DFT results

When CdCsGdS3 in Cmcm is calculated with r2SCAN+rVV10, the NN Cd–S separation is 2.48 Å, the NN Gd–S separation is 2.80 Å and the NN Cs–S separation is 3.50 Å.
When AgRhSe2 in R-3m is calculated with r2SCAN meta-GGA, the NN Ag–Se separation is 2.49 Å and the NN Rh–Se separation is 2.49 Å.